compound	symmetry	method	cell volume [Å³]	number of formula units Z	volume per atom [Å³]
Li2MgZnAs2	P-4m2, no. 115	DFT-PBEsol	108.9	1	18.15